[MACE-MPA-0 (machine-learned potential)] YScAs2O8 (space group I-4m2): conventional cell volume = 310.4 Å³, number of atoms in the cell = 24, volume per atom = 12.93 Å³
[r2SCAN+rVV10] Li2SrCaH6 (space group P4/mmm): conventional cell volume = 101.1 Å³, number of formula units Z = 1, volume per atom = 10.11 Å³
[PET-OMat-S (machine-learned potential)] Hf3TaSi8 (space group C222): conventional cell volume (Z = 2) = 379.4 Å³
[r2SCAN+rVV10] CsGaTe2 (space group C2/c): conventional cell volume = 2497 Å³, number of atoms in the cell = 64